DFT results

When Fe on Zn's site in 4H-ZnS (P63mc) (site 2a at 0 0 0) is calculated with HSE06, the emission width at 300 K (electron capture at charge +1) is 0.34 eV.

We ran r²SCAN+rVV10 with HSE06 band edges on a substitutional As impurity at the Se site (AsSe) in orthorhombic bismuth selenide (4c (0.37, 0.25, 0.55)) and found that its emission width at 300 K (electron capture at charge 0) is 0.36 eV.

We ran r²SCAN with HSE06 band edges on a substitutional Cr impurity at the Mg site (CrMg) in MgBaAsF (P4/nmm, No. 129) and found that its emission width at 300 K (hole capture at charge -1) is 0.39 eV.

We ran DD-RSH-CAM on a Ni interstitial (Niᵢ) in 2H-aluminum nitride and found that its emission width at 300 K (hole capture at charge +1) is 0.72 eV.

When a substitutional F impurity at the O site (FO) in Bi₂BaO₄ (C2/m, No. 12) (4i site at (0.34, 0, 0.58)) is calculated with r²SCAN+rVV10 with HSE06 band edges, the emission width at 300 K (hole capture at charge -1) is 0.47 eV.

When a substitutional Ti impurity at the Hf site (TiHf) in monoclinic hafnium oxide (P2₁/c, No. 14) is calculated with HSE06, the emission width at 300 K (hole capture at charge -1) is 0.67 eV.

We ran r²SCAN with HSE06 band edges on S vacancy in CuAlTeS (Cc) and found that its emission width at 300 K (hole capture at charge -1) is 0.23 eV.

When O on Te's site in InGa2Te3 (C2/m) (site 4i at 0.47 0 0.68) is calculated with r²SCAN+rVV10 with HSE06 band edges (remark: further charges may be stable), the emission width at 300 K (hole capture at charge -2) is 0.29 eV.

We ran r²SCAN with HSE06 band edges on a substitutional Eu impurity at the Sr site (EuSr) in MgSrBaSi₂O₇ (P2₁, No. 4) and found that its emission width at 300 K (hole capture at charge 0) is 0.61 eV.